First-principles data

| Crystal | Symmetry | Theory | Total energy with respect to the I-42m-ordered phase [meV per atom] |
|---|---|---|---|
| Cu2ZnSnS4 (copper zinc tin sulphide) | C2 | DFT-PBEsol | -2.616 |